C12H8O4Pb in C2/c; r²SCAN+rVV10; modulus of elasticity in shear 9.6 GPa; Young's modulus of elasticity 25.1 GPa; Poisson's coefficient ν 0.31; crystal density 2.74 g/cm³; bulk modulus −V(∂P/∂V) 18.6 GPa; universal elastic anisotropy (A<sub>U</sub>) 3.9